At the GGA-PBE level, Mn3CoSi4 (R3) shows a magnetic moment of 1.81 μB per formula unit.

According to GGA-PBE, Eu2PI2 (P-3m1) has a magnetic moment of 13.0 μB per formula unit.

According to r²SCAN, VBe (P4/mmm) has a magnetic moment of 0.00 μB per formula unit.

According to r²SCAN, hexagonal Sc3FeGa3Ge2 (P-62m) has a magnetic moment of 0.00 μB per formula unit.

At the r²SCAN level, tetragonal MgNi2P2 (I4/mmm) shows a magnetic moment of 0.00 μB per formula unit.

At the r²SCAN level, tetragonal FeCo5Ge2 (P4/mmm) shows a magnetic moment of 10.06 μB per formula unit.

According to r2SCANh, monoclinic Ga24SnSi5O48 (P2/m) has a magnetic moment of 0.00 μB per formula unit.

According to r²SCAN, orthorhombic Ac2Ni2Sn (Immm) has a magnetic moment of 0.00 μB per formula unit.